First-principles data

Calculations on SrFeMnSi2 in I-4m2 with SevenNet-0 (machine-learned potential) yield an atomic volume of 17.8 Å³ per atom.
With r2SCAN+rVV10, we obtain for triclinic C<sub>12</sub>H<sub>34</sub>B<sub>12</sub>N<sub>4</sub> in P-1, No. 2 an atomic volume of 8.2 Å³ per atom.